Simulation summary

When ThI2Br2 (space group C2/m, #12) is calculated with r2SCAN+rVV10, the CB effective mass m_n* within the layers is 6.5 m0, the density of states effective mass for electrons is 5.2 m0, the CB effective density of states at 300 K is 3e+20 cm⁻³, the energy separation between the two lowest conduction bands is 0.07 eV, the hole mass is 1.4 m0 and the in-plane hole effective mass is 1.0 m0.